DFT results

compound & symmetry & system & functional & remark & result \\
\hline
Sr3Ti2ZrO9 & P-3m1 & - & G0W0+BSE & - & lowest direct exciton binding energy 0.582 eV; lowest bright exciton energy 3.949 eV; real part of the complex refractive index at 589 nm with excitonic effects 2.228 \\
Cl3Rb & R-3m, no. 166 & using the KCl3 cell parameters & G0W0+BSE & - & lowest direct exciton binding energy 3.587 eV; lowest bright exciton energy 4.986 eV \\
AuCs2I3Rb2 & Cmmm, no. 65 & - & G0W0+BSE & - & lowest direct exciton binding energy 1.579 eV; lowest bright exciton energy 4.298 eV; real part of the complex refractive index at 589 nm with excitonic effects 1.837 \\
Y2SO6 & I-42m & - & G0W0+BSE & - & lowest direct exciton binding energy 1.169 eV; lowest bright exciton energy 6.558 eV; real part of the complex refractive index at 589 nm with excitonic effects 1.851 \\
C2O4Pb & C2/c, no. 15 & - & HSE06+BSE & - & lowest direct exciton binding energy 1.784 eV \\
FH6NSi & R3m, no. 160 & under 1 GPa pressure & HSE06+BSE & - & lowest direct exciton binding energy 1.148 eV; lowest bright exciton energy 5.797 eV; photon energy at which the absorption coefficient reaches 10 μm⁻¹ 5.772 eV; reflectance at 589 nm 6.185 %; 589 nm refractive index 1.662 \\
Al4Ca2O9Sr & R32, no. 155 & - & G0W0+BSE & - & lowest direct exciton binding energy 0.800 eV; real part of the complex refractive index at 589 nm with excitonic effects 1.849 \\
BO4Sb & F-43m, no. 216 & - & HSE06+BSE & - & lowest direct exciton binding energy 1.607 eV; lowest bright exciton energy 3.472 eV; real part of the complex refractive index at 589 nm with excitonic effects 1.714 \\
CsPS3 & Immm & - & HSE06+BSE & - & lowest direct exciton binding energy 1.553 eV \\
Sr3VPO8 & R3m & at 2.5 GPa & HSE06+BSE & - & lowest direct exciton binding energy 2.036 eV; lowest bright exciton energy 4.203 eV; real part of the complex refractive index at 589 nm with excitonic effects 1.892 \\
GeHf3O8 & P-43m, no. 215 & - & HSE06+BSE & - & lowest direct exciton binding energy 0.611 eV; lowest bright exciton energy 5.545 eV; real part of the complex refractive index at 589 nm with excitonic effects 2.240 \\
La6MoO12 & R-3, no. 148 & - & G0W0+BSE & doubtful & lowest direct exciton binding energy 1.255 eV; lowest bright exciton energy 3.698 eV; real part of the complex refractive index at 589 nm with excitonic effects 2.097 \\
K2HfH6 & P-62m & (10-10) surface, 5.4 Å film & HSE06+BSE & - & lowest direct exciton binding energy 1.479 eV; lowest bright exciton energy 2.366 eV \\
Cs2O5P2S & Imm2, no. 44 & (001) biaxial strain, ε∥ = +2%, ε⊥ = 0 & HSE06+BSE & - & lowest direct exciton binding energy 2.510 eV; real part of the complex refractive index at 589 nm with excitonic effects 1.671 \\
F2HNa3 & Immm, no. 71 & - & G0W0+BSE & - & lowest direct exciton binding energy 1.965 eV; lowest bright exciton energy 7.391 eV; real part of the complex refractive index at 589 nm with excitonic effects 1.468 \\
F4HLi5 & R-3m, no. 166 & (0001) in-plane biaxial strain of +4.5% & HSE06+BSE & - & lowest direct exciton binding energy 1.853 eV; lowest bright exciton energy 5.020 eV; real part of the complex refractive index at 589 nm with excitonic effects 1.605 \\